Simulation summary

## rhombohedral Li$_2$TaNbO$_6$ in R3, electrons in the conduction band
r2SCAN+SOC results
peak relaxation-time-normalized power factor at 300 K: 33 ×10¹⁰ W/(m K² s)
peak relaxation-time-normalized power factor at 600 K: 63 ×10¹⁰ W/(m K² s)
peak relaxation-time-normalized power factor at 900 K: 73 ×10¹⁰ W/(m K² s)

## orthorhombic ZrNb$_2$B$_4$ in Immm
r²SCAN results
unscreened plasma frequency: 3.89 eV
square root of the mean-square Fermi velocity: 6.66 ×10⁵ m/s
ρλ: 23.2 ×10⁻¹⁶ Ω m²
plasma frequency along the direction where it is lowest: 3.69 eV
largest intraband plasma frequency: 4.12 eV
product of resistivity and electron mean free path along the most favourable axis: 20.2 ×10⁻¹⁶ Ω m²

## monoclinic YTiNbO$_6$ in P2$_1$/c
HSE06 results
calculated direct band gap: 4.95 eV
calculated energy gap including spin-orbit interaction: 4.95 eV

## tetragonal LaPd$_2$PtSi in I4mm
r²SCAN results
remark: metallic, and in good metals electrons carry most of the heat
ratio of bulk modulus to shear modulus: 2.99
longitudinal elastic wave velocity (v$_l$): 4.40 km/s
transverse sound velocity: 2.12 km/s
average sound speed v$_{avg}$: 2.38 km/s
Debye temperature: 267 K
lower limit of lattice thermal conductivity: 0.68 W/(m·K)

## rhombohedral NaTlO$_2$ in R$\bar{3}$m
HSE06 results
calculated band gap E$_g$: 1.84 eV

## K2ZnGeBr6 in R3
r2SCAN+rVV10 results
average volume per atom: 33.7 Å3/atom

## hexagonal Li$_2$Ba$_2$BiP in P$\bar{6}$m2
r2SCAN+rVV10 results
minimum Li–Bi interatomic distance: 2.74 Å
minimum Li–P interatomic distance: 2.74 Å
minimum Li–Ba interatomic distance: 3.45 Å

## Si$_2$CN$_4$(100)/trigonal GeO$_2$(10$\bar{1}$1) interface
r2SCAN+rVV10 results
interface separation energy: 2.33 J/m²
minimum interfacial distance: 1.60 Å
interface dipole potential: 0.29 eV

## 4H-SiC in P63mc, P on Si's site next to Ti on Si's site
HSE06 results
pair binding energy (energy cost of separating the pair) for P$_\text{Si}^{+1}$ + Ti$_\text{Si}^{0}$ ⇌ (P$_\text{Si}$-Ti$_\text{Si}$)$^{+1}$: 0.03 eV
pair binding energy (energy cost of separating the pair) for P$_\text{Si}^{+1}$ + Ti$_\text{Si}^{-1}$ ⇌ (P$_\text{Si}$-Ti$_\text{Si}$)$^{0}$: 0.60 eV

## BaZnSi2 in Pnma
r²SCAN results
formation energy: -0.34 eV per atom

## orthorhombic SrLa$_4$Bi$_5$ in Immm
r2SCAN+rVV10 results
partial DOS of Sr 4d states at E$_F$ per eV and Sr atom: 0.21
partial DOS of La 5d states at E$_F$ per eV and La atom: 0.18
partial DOS of La 4f states at E$_F$ per eV and La atom: 0.097
partial DOS of Bi 6s states at E$_F$ per eV and Bi atom: 0.002
partial DOS of Bi 6p states at E$_F$ per eV and Bi atom: 0.63

## tetragonal La$_8$Ge$_5$Se in I$\bar{4}$
r²SCAN results
crystal density: 6.33 g/cm^3
energy above the lowest-energy combination of other phases: 27 meV/atom
E$_{coh}$ per atom: 4.93 eV per atom
DOS at E$_F$: 1.03 per eV per atom

## tetragonal Y$_2$CrPt$_3$Si$_4$ in P$\bar{4}$m2
r2SCAN+SOC results
orbital moment of Y for a-axis magnetisation: -0.001 μB
orbital moment of Cr for a-axis magnetisation: 0.028 μB

## Ag5(PO4)Se in P4/nmm, holes
HSE06+SOC results
maximum S²σ/τ at 300 K for abs(S) ≥ 100 μV/K: 15 ×10¹⁰ W/(m K² s)

## monoclinic Ag$_5$SF$_2$ in Cm
r²SCAN results
principal EFG component V$_{zz}$ at the S site: -3.81 ×10²¹ V/m²
sulfur electric field gradient (EFG) asymmetry parameter: 0.18
S quadrupolar coupling constant C$_Q$ (absolute value): 6.39 MHz
S NQR frequency ν$_{NQR}$ (highest line): 3.21 MHz

## Rh3InBi2 in P-6c2
rev-vdW-DF2 results
magnetic moment per atom: 0.00 Bohr magnetons per atom

## rhombohedral MgCr$_4$S$_8$ in R$\bar{3}$m, Fe$_\text{Cr}$ defect (site 2 of 2), 1 in 8
r²SCAN results
substitution energy E$_{sub}$: 1.33 eV

## monoclinic Ta$_5$Pt (100) surface in C2/m, 14.4 Å film
MACE-MPA-0 (machine-learned potential) results
surface energy: 2.83 J/m²

## monoclinic ZrPtSe$_3$Te in Cm, at 1.5 GPa
vdW-DF-C09 results
calculated band gap E$_g$: 0.00 eV

## triclinic C$_{14}$H$_{32}$N$_6$ in P$\bar{1}$
r2SCAN+rVV10 results
shear modulus G: 8.2 GPa
Young modulus: 20.6 GPa
transverse contraction ratio: 0.26
crystal density: 1.25 g/cm^3
bulk modulus −V(∂P/∂V): 13.6 GPa
A^U: 1.4

## Be2Ge2AsP3 in C2, (100) surface, ending in half a plane of AsP over BeGe, from the bulk band edges
HSE06 results
VBM depth below vacuum: 5.78 eV

## monoclinic La$_2$YB$_{10}$O$_{19}$ (110) surface in C2, terminated by O over O and La and, on the other side, terminated by O over LaYBO$_2$
r²SCAN results
average surface energy of the two slab faces: 0.80 J/m²
average isotropic surface stress (positive = tensile): 0.2 N/m

## AgAlTeSe in I212121, (101) surface, ending in Te over Al, from the bulk band edges
HSE06 results
conduction band minimum below the vacuum level: 4.02 eV

## monoclinic Mg$_2$HfSnN$_4$ in P2/m
r²SCAN results
mean Bader charge on magnesium atoms: 1.72 e
mean Bader charge on hafnium atoms: 2.42 e
mean Bader charge on tin atoms: 2.11 e
mean Bader charge on nitrogen atoms: -1.99 e